DFT results

With r²SCAN, we obtain for L12 lanthanum tristannide an enthalpy of formation of -0.6 eV/atom. In experiments on LaSn3 (Pm-3m), the formation enthalpy is -253 kJ/mol (AuCu3 type, 298 K, calorimetry). Calculations on trigonal Rh3PtGa2 (space group P-3m1) with r²SCAN yield an enthalpy of formation of -0.5 eV/atom. Calculations on hexagonal ditungsten trinitride (W2N3) (space group P63/mmc) with r2SCAN+rVV10 yield an enthalpy of formation of -0.2 eV/atom. Calculations on hexagonal Mo5Ge3 (space group P63/mcm) with revPBE yield an enthalpy of formation of 0.0 eV/atom.